Calculated properties

DFT (r2SCAN) run on Ba2IrO6Ti (Fm-3m, no. 225) finished: computed whole band gap of the insulating spin = 1.75 eV
r2SCAN+rVV10 run on SrCe3S6 (P21/m) finished: computed whole band gap of the insulating spin = 2.08 eV